With r2SCAN, we obtain for Ag7S5 (No. 12) a Drude plasma frequency of 3.14 eV, an RMS Fermi velocity of 4.84 ×10⁵ m/s, an electrical resistivity times electron MFP of 25.5 ×10⁻¹⁶ Ω m², a smallest intraband plasma frequency of 1.15 eV, a ħω_p (max) of 5.10 eV and a ρλ along the most favorable axis of 10.0 ×10⁻¹⁶ Ω m².
Calculations on Mg2HfFeRh4 (No. 123) with r2SCAN yield a Drude plasma frequency of 3.62 eV, an RMS Fermi velocity of 6.21 ×10⁵ m/s, an electrical resistivity times electron MFP of 24.6 ×10⁻¹⁶ Ω m², a smallest intraband plasma frequency of 3.29 eV, a ħω_p (max) of 3.77 eV and a ρλ along the most favorable axis of 22.6 ×10⁻¹⁶ Ω m².
With r2SCAN, we obtain for VSn4 (No. 229) a Drude plasma frequency of 3.69 eV, an RMS Fermi velocity of 5.31 ×10⁵ m/s and an electrical resistivity times electron MFP of 22.6 ×10⁻¹⁶ Ω m².
Calculations on AlGe (No. 36) with r2SCAN yield a Drude plasma frequency of 5.40 eV, an RMS Fermi velocity of 13.2 ×10⁵ m/s, an electrical resistivity times electron MFP of 25.3 ×10⁻¹⁶ Ω m², a smallest intraband plasma frequency of 1.56 eV, a ħω_p (max) of 9.06 eV and a ρλ along the most favorable axis of 9.53 ×10⁻¹⁶ Ω m².
Calculations on filled skutterudite GdFe4P12 with r2SCAN yield a Drude plasma frequency of 1.45 eV, an RMS Fermi velocity of 2.11 ×10⁵ m/s, an electrical resistivity times electron MFP of 56.6 ×10⁻¹⁶ Ω m² and a spin polarization of the current of 17 %.
With r2SCAN+rVV10, we obtain for Ba2YS3 (P-3m1) a Drude plasma frequency of 3.11 eV, an RMS Fermi velocity of 6.08 ×10⁵ m/s, an electrical resistivity times electron MFP of 31.6 ×10⁻¹⁶ Ω m², a smallest intraband plasma frequency of 1.87 eV, a ħω_p (max) of 3.57 eV and a ρλ along the most favorable axis of 24.4 ×10⁻¹⁶ Ω m².
With r2SCAN, we obtain for YMgAgAl (F-43m) a Drude plasma frequency of 5.27 eV, an RMS Fermi velocity of 8.26 ×10⁵ m/s and an electrical resistivity times electron MFP of 14.7 ×10⁻¹⁶ Ω m².
With r2SCAN, we obtain for V5Fe4P4 (No. 87) a Drude plasma frequency of 2.52 eV, an RMS Fermi velocity of 2.72 ×10⁵ m/s, an electrical resistivity times electron MFP of 22.6 ×10⁻¹⁶ Ω m², a smallest intraband plasma frequency of 2.41 eV, a ħω_p (max) of 2.71 eV and a ρλ along the most favorable axis of 18.9 ×10⁻¹⁶ Ω m².
With r2SCAN, we obtain for Mn3Si5 (No. 118) a Drude plasma frequency of 0.86 eV, an RMS Fermi velocity of 0.92 ×10⁵ m/s, an electrical resistivity times electron MFP of 65.6 ×10⁻¹⁶ Ω m², a smallest intraband plasma frequency of 0.40 eV, a ħω_p (max) of 1.01 eV and a ρλ along the most favorable axis of 48.1 ×10⁻¹⁶ Ω m².
Calculations on LaHfPd6 (No. 123) with r2SCAN yield a Drude plasma frequency of 3.66 eV, an RMS Fermi velocity of 6.80 ×10⁵ m/s, an electrical resistivity times electron MFP of 26.8 ×10⁻¹⁶ Ω m², a smallest intraband plasma frequency of 3.41 eV, a ħω_p (max) of 3.77 eV and a ρλ along the most favorable axis of 24.3 ×10⁻¹⁶ Ω m².
With r2SCAN, we obtain for La2Pt4GaAs3 (No. 115) a Drude plasma frequency of 4.07 eV, an RMS Fermi velocity of 5.93 ×10⁵ m/s, an electrical resistivity times electron MFP of 18.2 ×10⁻¹⁶ Ω m², a smallest intraband plasma frequency of 3.39 eV, a ħω_p (max) of 4.37 eV and a ρλ along the most favorable axis of 15.8 ×10⁻¹⁶ Ω m².
Calculations on La2IrCu2 (No. 12) with r2SCAN yield a Drude plasma frequency of 2.62 eV, an RMS Fermi velocity of 2.98 ×10⁵ m/s, an electrical resistivity times electron MFP of 23.1 ×10⁻¹⁶ Ω m², a smallest intraband plasma frequency of 2.31 eV, a ħω_p (max) of 2.93 eV and a ρλ along the most favorable axis of 19.0 ×10⁻¹⁶ Ω m².
Calculations on YAl2Sn (No. 123) with r2SCAN yield a Drude plasma frequency of 7.19 eV, an RMS Fermi velocity of 9.85 ×10⁵ m/s, an electrical resistivity times electron MFP of 10.1 ×10⁻¹⁶ Ω m², a smallest intraband plasma frequency of 6.94 eV, a ħω_p (max) of 7.66 eV and a ρλ along the most favorable axis of 8.83 ×10⁻¹⁶ Ω m².
With r2SCAN, we obtain for Zr2CoPdCu2In2 (No. 115) a Drude plasma frequency of 2.50 eV, an RMS Fermi velocity of 3.46 ×10⁵ m/s, an electrical resistivity times electron MFP of 31.0 ×10⁻¹⁶ Ω m², a smallest intraband plasma frequency of 2.48 eV, a ħω_p (max) of 2.56 eV and a ρλ along the most favorable axis of 30.9 ×10⁻¹⁶ Ω m².
With r2SCAN, we obtain for Co3Ni12Pt (P4/mmm) a Drude plasma frequency of 5.81 eV, an RMS Fermi velocity of 3.66 ×10⁵ m/s, an electrical resistivity times electron MFP of 7.50 ×10⁻¹⁶ Ω m², a smallest intraband plasma frequency of 5.76 eV, a ħω_p (max) of 5.83 eV and a ρλ along the most favorable axis of 7.35 ×10⁻¹⁶ Ω m².
With r2SCAN, we obtain for CaY4Pd5 (P4/mmm) a Drude plasma frequency of 5.53 eV, an RMS Fermi velocity of 6.84 ×10⁵ m/s, an electrical resistivity times electron MFP of 11.6 ×10⁻¹⁶ Ω m², a smallest intraband plasma frequency of 5.36 eV, a ħω_p (max) of 5.61 eV and a ρλ along the most favorable axis of 10.9 ×10⁻¹⁶ Ω m².
Calculations on Ag2Zn2Al3 (No. 12) with r2SCAN yield a Drude plasma frequency of 6.71 eV, an RMS Fermi velocity of 10.4 ×10⁵ m/s, an electrical resistivity times electron MFP of 12.1 ×10⁻¹⁶ Ω m², a smallest intraband plasma frequency of 5.27 eV, a ħω_p (max) of 7.34 eV and a ρλ along the most favorable axis of 10.2 ×10⁻¹⁶ Ω m².
Calculations on Ti5TaCo4 (No. 123) with r2SCAN yield a Drude plasma frequency of 3.65 eV, an RMS Fermi velocity of 3.30 ×10⁵ m/s, an electrical resistivity times electron MFP of 13.4 ×10⁻¹⁶ Ω m², a smallest intraband plasma frequency of 2.71 eV, a ħω_p (max) of 4.04 eV and a ρλ along the most favorable axis of 11.2 ×10⁻¹⁶ Ω m².
With r2SCAN, we obtain for La2YGa4 (Immm) a Drude plasma frequency of 2.69 eV, an RMS Fermi velocity of 3.10 ×10⁵ m/s, an electrical resistivity times electron MFP of 22.9 ×10⁻¹⁶ Ω m², a smallest intraband plasma frequency of 1.64 eV, a ħω_p (max) of 3.46 eV and a ρλ along the most favorable axis of 14.4 ×10⁻¹⁶ Ω m².
Calculations on ScRh3 (I4/mmm) with r2SCAN yield a Drude plasma frequency of 4.16 eV, an RMS Fermi velocity of 3.71 ×10⁵ m/s, an electrical resistivity times electron MFP of 11.6 ×10⁻¹⁶ Ω m², a smallest intraband plasma frequency of 2.84 eV, a ħω_p (max) of 4.69 eV and a ρλ along the most favorable axis of 9.43 ×10⁻¹⁶ Ω m².
With r2SCAN, we obtain for La6Al3S14 (No. 143) a Drude plasma frequency of 1.08 eV, an RMS Fermi velocity of 1.63 ×10⁵ m/s, an electrical resistivity times electron MFP of 73.3 ×10⁻¹⁶ Ω m², a smallest intraband plasma frequency of 0.96 eV, a ħω_p (max) of 1.28 eV and a ρλ along the most favorable axis of 50.9 ×10⁻¹⁶ Ω m².
With r2SCAN, we obtain for Tb9Sb5O5 (P4/n) a Drude plasma frequency of 2.24 eV, an RMS Fermi velocity of 4.34 ×10⁵ m/s, an electrical resistivity times electron MFP of 46.5 ×10⁻¹⁶ Ω m², a smallest intraband plasma frequency of 1.08 eV, a ħω_p (max) of 2.63 eV and a ρλ along the most favorable axis of 34.7 ×10⁻¹⁶ Ω m².
With r2SCAN, we obtain for BaPd2AuP (No. 129) a Drude plasma frequency of 2.58 eV, an RMS Fermi velocity of 2.88 ×10⁵ m/s, an electrical resistivity times electron MFP of 26.9 ×10⁻¹⁶ Ω m², a smallest intraband plasma frequency of 1.91 eV, a ħω_p (max) of 3.55 eV and a ρλ along the most favorable axis of 17.4 ×10⁻¹⁶ Ω m².
With r2SCAN, we obtain for YFe4Si (No. 65) a Drude plasma frequency of 2.59 eV, an RMS Fermi velocity of 2.73 ×10⁵ m/s, an electrical resistivity times electron MFP of 21.8 ×10⁻¹⁶ Ω m², a smallest intraband plasma frequency of 1.81 eV, a ħω_p (max) of 3.05 eV and a ρλ along the most favorable axis of 16.2 ×10⁻¹⁶ Ω m².
Calculations on SrMg3Zn2 (No. 191) with r2SCAN yield a Drude plasma frequency of 4.49 eV, an RMS Fermi velocity of 6.26 ×10⁵ m/s, an electrical resistivity times electron MFP of 16.6 ×10⁻¹⁶ Ω m², a smallest intraband plasma frequency of 4.13 eV, a ħω_p (max) of 5.14 eV and a ρλ along the most favorable axis of 12.7 ×10⁻¹⁶ Ω m².
Calculations on Ti4Rh2Pd3 (No. 12) with r2SCAN yield a Drude plasma frequency of 2.88 eV, an RMS Fermi velocity of 2.50 ×10⁵ m/s, an electrical resistivity times electron MFP of 16.9 ×10⁻¹⁶ Ω m², a smallest intraband plasma frequency of 2.56 eV, a ħω_p (max) of 3.35 eV and a ρλ along the most favorable axis of 12.0 ×10⁻¹⁶ Ω m².
Calculations on Zr2AlN (No. 166) with r2SCAN yield a Drude plasma frequency of 4.13 eV, an RMS Fermi velocity of 5.52 ×10⁵ m/s, an electrical resistivity times electron MFP of 17.0 ×10⁻¹⁶ Ω m², a smallest intraband plasma frequency of 4.12 eV, a ħω_p (max) of 4.13 eV and a ρλ along the most favorable axis of 16.1 ×10⁻¹⁶ Ω m².
Calculations on Bi2SbSe3 (No. 164) with r2SCAN+rVV10 yield a Drude plasma frequency of 0.64 eV, an RMS Fermi velocity of 3.10 ×10⁵ m/s, an electrical resistivity times electron MFP of 429 ×10⁻¹⁶ Ω m², a smallest intraband plasma frequency of 0.21 eV, a ħω_p (max) of 0.77 eV and a ρλ along the most favorable axis of 299 ×10⁻¹⁶ Ω m².
With r2SCAN, we obtain for Ca2Pd4SnGe3 (No. 115) a Drude plasma frequency of 5.03 eV, an RMS Fermi velocity of 6.72 ×10⁵ m/s, an electrical resistivity times electron MFP of 13.3 ×10⁻¹⁶ Ω m², a smallest intraband plasma frequency of 2.73 eV, a ħω_p (max) of 5.85 eV and a ρλ along the most favorable axis of 9.77 ×10⁻¹⁶ Ω m².
With r2SCAN+rVV10, we obtain for HfSbTe (No. 71) a Drude plasma frequency of 1.58 eV, an RMS Fermi velocity of 4.18 ×10⁵ m/s, an electrical resistivity times electron MFP of 92.4 ×10⁻¹⁶ Ω m², a smallest intraband plasma frequency of 0.93 eV, a ħω_p (max) of 2.04 eV and a ρλ along the most favorable axis of 64.6 ×10⁻¹⁶ Ω m².
With r2SCAN, we obtain for Fe2NiB2 (No. 127) a Drude plasma frequency of 4.27 eV, an RMS Fermi velocity of 3.77 ×10⁵ m/s, an electrical resistivity times electron MFP of 11.8 ×10⁻¹⁶ Ω m², a smallest intraband plasma frequency of 3.98 eV, a ħω_p (max) of 4.81 eV and a ρλ along the most favorable axis of 9.10 ×10⁻¹⁶ Ω m².
With r2SCAN, we obtain for ScZn2In (No. 63) a Drude plasma frequency of 4.81 eV, an RMS Fermi velocity of 6.19 ×10⁵ m/s, an electrical resistivity times electron MFP of 14.1 ×10⁻¹⁶ Ω m², a smallest intraband plasma frequency of 4.77 eV, a ħω_p (max) of 4.86 eV and a ρλ along the most favorable axis of 13.1 ×10⁻¹⁶ Ω m².